First-principles data

| compound | symmetry | method | result |
|---|---|---|---|
| Co4ZrTaSi4 | Cmmm | rev-vdW-DF2 | unit cell volume (20 atoms) 259.6 Å³; volume per atom 12.98 Å³ |
| MgRh2Al | P4/mmm | HSE06 hybrid DFT | unit cell volume 55.24 Å³; number of formula units Z 1 |
| Ca2PbO4 | Fmmm | r2SCAN meta-GGA | unit cell volume (Z = 4) 424.9 Å³; volume per atom 15.18 Å³ |
| Ir2RhAl4 | P2/m | BEEF-vdW | unit cell volume (14 atoms) 212.0 Å³ |
| LuCuAl | P-62m | r2SCAN meta-GGA | unit cell volume (Z = 3) 160.7 Å³ |
| TaNb7 | Immm | HSE06 hybrid DFT | unit cell volume 285.8 Å³; number of formula units Z 2 |
| RhNi2Ag3 | P4/mmm | MACE-MPA-0 (machine-learned potential) | unit cell volume 89.52 Å³; number of formula units Z 1 |
| Zr6Ta4N5 | Amm2 | r2SCAN meta-GGA | unit cell volume 439.5 Å³; number of atoms in the cell 30; volume per atom 14.65 Å³ |
| CoTi3S6 | P6322 | r2SCAN meta-GGA | unit cell volume 345.0 Å³; number of atoms in the cell 20 |
| Zn2InGa3O8 | R-3m | SevenNet-0 (machine-learned potential) | unit cell volume (hexagonal axes) 480.6 Å³; number of formula units Z 3; volume per atom 11.44 Å³ |
| pyrochlore-type indium disilicate | - | r2SCAN meta-GGA | unit cell volume 841.7 Å³; number of formula units Z 8; volume per atom 9.565 Å³ |
| BaAuO2 | R-3m | GGA-PBEsol | unit cell volume (hexagonal axes, Z = 3) 270.9 Å³ |